Computed values

hexagonal LaAuAl [P-6m2, no. 187]; HSE06 (remark: doubtful: it includes the strain energy of another functional's geometry); enthalpy of formation: -0.77 eV per atom
TlBiTe2 (0001) on a BeO (10-10) substrate, lattice match 2; r²SCAN+rVV10; work of interfacial separation: 0.257 J m⁻²; shortest interatomic distance across the interface: 3.21 Å; interfacial dipole energy: -0.0511 eV
film of Ta3Zr on Al2O3; r²SCAN (remark: a learned potential made the glass; this method failed a lab check: effective work function on HfO₂); metal gate effective work function: 3.751 eV
Ba3MnSb2O9 [C2/c]; r²SCAN+U; density-of-states mass of conduction electrons: 0.40 m_0; CB effective density of states at 300 K: 6.3e+18 per cm³; gap to the next-higher conduction band in the same spin channel: 0.73 eV; effective hole mass: 1.9 m_0; hole DOS mass m_dh: 5.9 m_0; effective density of states for holes at T = 300 K: 3.6e+20 per cm³